At the r²SCANh level, defect chalcopyrite ZnGa2S4 (I-4) shows a unit cell volume (Z = 2) of 292.9 Å³.
According to r²SCAN+D3(BJ), AlPS4 (I222) has a unit cell volume (Z = 2) of 290.3 Å³.
According to LDA, Ni3Si (Fm-3m, no. 225) has a unit cell volume of 162.4 Å³ and a number of atoms in the cell of 16.
According to r2SCAN, NbVC2 (R-3m) has a unit cell volume (hexagonal axes) of 121.6 Å³, a number of formula units Z of 3 and a volume per atom of 10.13 Å³.
At the r2SCAN level, half-Heusler TiCoSb (F-43m, no. 216) shows a unit cell volume (12 atoms) of 200.5 Å³.
According to r2SCAN, SrCa2Mg6N6 (P-31m, no. 162) has a unit cell volume of 202.8 Å³ and a number of formula units Z of 1.
At the r²SCAN+rVV10 level, Lu2InS (R-3m, no. 166) shows a unit cell volume (hexagonal axes) of 271.8 Å³ and a number of atoms in the cell of 12.
According to r2SCAN, PdSiP2 (Ima2) has a unit cell volume (32 atoms) of 590.4 Å³.
At the BLYP level, CsSmCdSe3 (Cmcm, no. 63) shows a unit cell volume of 874.6 Å³, a number of atoms in the cell of 24 and a volume per atom of 36.44 Å³.
At the MACE-MPA-0 (machine-learned potential) level, Mn2Ga (I4/mmm) shows a unit cell volume of 72.48 Å³ and a number of atoms in the cell of 6.
According to r2SCAN, WNiPt2 (Pmmm, no. 47) has a unit cell volume of 56.52 Å³, a number of formula units Z of 1 and a volume per atom of 14.13 Å³.
At the r2SCAN level, Zr4Zn2N (Fd-3m) shows a unit cell volume (Z = 16) of 1926 Å³ and a volume per atom of 17.20 Å³.
At the PBEsol level, BaCu3O4 (Pm-3n) shows a unit cell volume (16 atoms) of 196.7 Å³.
According to PBE, rock-salt SrTe has a unit cell volume of 303.4 Å³ and a number of atoms in the cell of 8.
According to MACE-MPA-0 (machine-learned potential), LaCoC2 (Cc, no. 9) has a unit cell volume (16 atoms) of 217.6 Å³ and a volume per atom of 13.60 Å³.
According to r²SCANh, MgZnOS (P63mc, no. 186) has a unit cell volume (8 atoms) of 117.5 Å³.
According to PBEsol, TaGeSi (C2/m, no. 12) has a unit cell volume (12 atoms) of 181.5 Å³.
At the PET-OMat-S (machine-learned potential) level, β-Ge3N4 (P63/m, no. 176) shows a unit cell volume (14 atoms) of 177.9 Å³.
At the r²SCAN+rVV10 level, VSe5 (P-1, no. 2) shows a unit cell volume of 595.7 Å³ and a number of atoms in the cell of 24.
At the r2SCAN level, GaAl2As3 (P63mc, no. 186) shows a unit cell volume of 274.2 Å³ and a number of atoms in the cell of 12.
At the r2SCAN level, body-centered tetragonal In shows a unit cell volume of 52.60 Å³, a number of atoms in the cell of 2 and a volume per atom of 26.30 Å³.
According to r²SCAN+rVV10, La2Ag3Au (Pmm2) has a unit cell volume of 143.9 Å³ and a number of atoms in the cell of 6.
At the HSE06 level, Ba3Rh6Zn2Cd (C2/m) shows a unit cell volume of 579.7 Å³ and a number of atoms in the cell of 24.
According to PET-OMAD-S+D3(BJ) (machine-learned potential), Y2S2Se (Immm, no. 71) has a unit cell volume (Z = 2) of 255.8 Å³.